Task: estimate the r²SCAN result for TiNb₅NiPt (No. 25) (under biaxial strain of +0.75% in the (100) plane).
Answer: longest distance from Pt to its first shell of neighbours 2.905 Å and strain normal to the (100) plane -0.435 %